Calculated properties

1. PdCs2F4 (P4/mmm): r2SCAN+rVV10 net moment 0.0 μB per atom
2. Sn3GaF9 (R-3): r2SCAN+rVV10 net moment 0.0 μB per atom
3. BiBr2F (Pmmn): HSE06+D3 net moment 0.0 μB per atom
4. cobalt phosphosulfide (Pmn2_1): DFT-r2SCAN net moment 0.0 μB per atom
5. ScNi3Ru3P4 (Pm): DFT-r2SCAN net moment 0.0 μB per atom
6. N4H4Cl4 (P-1): rev-vdW-DF2 net moment 0.0 μB per atom
7. potassium uranate (I4/mmm): DFT-r2SCAN net moment 0.0 μB per atom
8. YAuSi (P63mc): DFT-PBE net moment 0.0 μB per atom
9. sodium germanide (Cmcm): DFT-r2SCAN net moment 0.0 μB per atom
10. lutetium oxychloride (R-3m): r2SCAN+D4 net moment 0.0 μB per atom
11. AlLiSi2N4 (Cmc2_1): DFT-r2SCAN net moment 0.0 μB per atom
12. lithium hexafluoroaluminate (R-3): DFT-PBEsol net moment 0.0 μB per atom